First-principles data

Boltzmann equation in PET-MAD, on a structure that the potential relaxed and DFT didn't run on Sr3B2O6 (#167), temperature: 300 finished: average phonon thermal conductivity at 300 K from Boltzmann transport with an ML potential = 1.15 W/m-K, largest principal value of the lattice thermal conductivity tensor at 300 K (machine learning interatomic potential, phonon BTE) = 1.21 W/m-K, κ_L along the lowest-κ direction at 300 K (MLIP, BTE) = 1.02 W/m-K, lattice thermal conductivity anisotropy ratio κ_max/κ_min at 300 K (BTE, machine-learned potential) = 1.19, mean lattice contribution to the thermal conductivity at 300 K with all elements monoisotopic (Boltzmann equation, machine-learnt potential) = 1.20 W/m-K, average phonon broadening relative to mode frequency at 300 K from the BTE with a machine-learning force field = 6.02 %
Boltzmann equation in PET-MAD, on a structure that the potential relaxed and DFT didn't run on Ag2CoIO6 (#146), temperature: 300 finished: average phonon thermal conductivity at 300 K from Boltzmann transport with an ML potential = 1.71 W/m-K, largest principal value of the lattice thermal conductivity tensor at 300 K (machine learning interatomic potential, phonon BTE) = 2.10 W/m-K, κ_L along the lowest-κ direction at 300 K (MLIP, BTE) = 0.93 W/m-K, lattice thermal conductivity anisotropy ratio κ_max/κ_min at 300 K (BTE, machine-learned potential) = 2.26, mean lattice contribution to the thermal conductivity at 300 K with all elements monoisotopic (Boltzmann equation, machine-learnt potential) = 1.71 W/m-K, average phonon broadening relative to mode frequency at 300 K from the BTE with a machine-learning force field = 3.30 %
Boltzmann equation in PET-MAD, on a structure that the potential relaxed and DFT didn't run on ZnInSnP3 (C222), temperature: 300 finished: average phonon thermal conductivity at 300 K from Boltzmann transport with an ML potential = 33.35 W/m-K, largest principal value of the lattice thermal conductivity tensor at 300 K (machine learning interatomic potential, phonon BTE) = 35.50 W/m-K, κ_L along the lowest-κ direction at 300 K (MLIP, BTE) = 30.17 W/m-K, lattice thermal conductivity anisotropy ratio κ_max/κ_min at 300 K (BTE, machine-learned potential) = 1.18, mean lattice contribution to the thermal conductivity at 300 K with all elements monoisotopic (Boltzmann equation, machine-learnt potential) = 36.21 W/m-K, average phonon broadening relative to mode frequency at 300 K from the BTE with a machine-learning force field = 0.37 %
Boltzmann equation in PET-MAD, on a structure that the potential relaxed and DFT didn't run on GaSi2PO2N4 (P1), temperature: 300 finished: average phonon thermal conductivity at 300 K from Boltzmann transport with an ML potential = 31.97 W/m-K, largest principal value of the lattice thermal conductivity tensor at 300 K (machine learning interatomic potential, phonon BTE) = 36.05 W/m-K, κ_L along the lowest-κ direction at 300 K (MLIP, BTE) = 26.34 W/m-K, lattice thermal conductivity anisotropy ratio κ_max/κ_min at 300 K (BTE, machine-learned potential) = 1.37, mean lattice contribution to the thermal conductivity at 300 K with all elements monoisotopic (Boltzmann equation, machine-learnt potential) = 32.35 W/m-K, average phonon broadening relative to mode frequency at 300 K from the BTE with a machine-learning force field = 0.63 %